Within DFT-r2SCAN, Pd2GeSi (space group Pmc2_1, No. 26) is found to have a volume of the unit cell of 123.6 Å³ and a number of formula units Z of 2. Within r2SCAN+rVV10, C13H14ClN3O3 (space group P-1, No. 2) is found to have a unit cell volume of 658.9 Å³ and a number of atoms in the cell of 68. WMo2S14 (space group C2) was studied in HSE06+D3, where its conventional cell volume equals 2295 Å³, its number of formula units Z equals 6 and its volume per atom equals 22.50 Å³. CsRb2Ag3P2 (space group R-3m) was studied in DFT-PBEsol, where its volume of the conventional unit cell (hexagonal axes) equals 678.5 Å³, its number of atoms in the cell equals 24 and its volume per atom equals 28.27 Å³.